Simulation summary

[r2SCAN+rVV10] Mn2ZnSb2 (P4_2/nmc, #137): unit cell volume (Z = 2) = 243.2 Å³, volume per atom = 24.32 Å³
[r2SCAN+rVV10] Ti3Ag2ZnGa6 (P4/mmm, #123): unit-cell volume = 184.8 Å³, number of formula units Z = 1
[LDA] BaAuSn (P6_3/mmc, #194): cell volume (6 atoms) = 179.0 Å³
[PET-OMat-S (machine-learned potential)] CuAl2AsSe2 (I-4m2, #119): cell volume V = 271.4 Å³, number of atoms in the cell = 12, volume per atom = 22.62 Å³